Computed values

Sr2Y2Bi2P (space group I4/mmm) by r2SCAN+rVV10 => cell volume (Z = 2) 469.8 Å³